Computed values

Tl4Ge7S3 (space group P-3m1) by r2SCAN+rVV10 -> net magnetic moment 0.00 μB/formula unit